At the r²SCAN level, Pr2InGe2 [P4/mbm] shows an E above hull of 0.0 meV per atom, a Fermi-level density of states of 0.41 per eV per atom, an unenhanced Sommerfeld coefficient γ of 4.90 mJ/(mol K²) and a ρ of 7.09 g/cm3. At the PBEsol+DMFT level, Ir5Co [P4/mmm] shows a Sommerfeld coefficient of 27.852 mJ/(mol K²).